At the r2SCAN level, goethite (FeO(OH)) [Pnma] shows a magnetic moment per formula unit of 0.00 μB. At the r2SCAN level, NaCaCrH6 [F-43m] shows a magnetic moment per formula unit of 0.00 μB. At the r²SCAN+rVV10 level, vacancy-ordered double perovskite Rb2PdI6 shows a magnetic moment per formula unit of 0.00 μB. At the r2SCAN level, ZrTiC2 [R-3m] shows a magnetic moment per formula unit of 0.00 μB. At the r2SCAN level, Zr24Ti8InPb18C16As [P3m1] shows a magnetic moment per formula unit of 0.00 μB. At the r2SCAN level, Ni2Si [P-62m] shows a magnetic moment per formula unit of 0.00 μB. According to r²SCAN+rVV10, CaHf15O31 [P1] has a magnetic moment per formula unit of 0.00 μB. According to r2SCAN, Ca2IrRhO6 [C2/m] (remark: doubtful) has a magnetic moment per formula unit of 0.00 μB. According to PBEsol, CoCu3 [Cmmm] (remark: another spin order may be lower) has a magnetic moment per formula unit of 1.32 μB. According to r²SCAN+U, K2FeO3 [C2/c] has a magnetic moment per formula unit of 0.00 μB. According to LDA, Nd3Te4 [I-43d] (remark: 4f moments left out) has a magnetic moment per formula unit of 0.00 μB. At the PBEsol level, ZrNb2C2 [C2/c] shows a magnetic moment per formula unit of 0.00 μB.